Calculated properties

Crystal	Symmetry	Method	Result
MgPt5Zn4	P4/mmm	GGA-PBEsol	cell volume V 142.2 Å³; number of formula units Z 1; volume per atom 14.22 Å³
YCuAs2	P4/nmm	GGA-PBEsol	unit-cell volume (Z = 2) 145.0 Å³